Within hybrid DFT (HSE06), CuFe2P3O12 (R-3c) is found to have a theoretical least direct gap of 1.09 eV.